Q: What does r2SCAN+rVV10 give for LaIn2Sb [P4/mmm]?
A: The reflectance (λ = 450 nm) is 57 %, the reflectance (λ = 550 nm) is 64 %, the reflectance (λ = 633 nm) is 73 % and the reflectance (λ = 650 nm) is 73 %.

Q: What does r2SCAN+rVV10 give for C$_8$H$_{12}$O$_2$ [P$\bar{1}$]?
A: The average atomic basin volume of carbon from Bader analysis is 7.7 Å3, the average atomic basin volume of hydrogen from Bader analysis is 6.2 Å3 and the average atomic basin volume of oxygen from Bader analysis is 16.8 Å3.

Task: estimate the r2SCAN+rVV10 result for Si$_{0.7}$Al$_{0.3}$O$_{1.02}$N$_{0.55}$ glass (remark: a learned potential made the glass).
Answer: harmonic specific heat at 500 K 0.977 kJ/(kg K) and harmonic specific heat at 600 K 1.04 kJ/(kg K)

Q: What does r2SCAN give for antiperovskite Nd3PbN [Pm-3m] (no spin)?
A: The ρ is 8.57 g/cm^3 and the N(E$_F$) is 0.589 per eV per atom.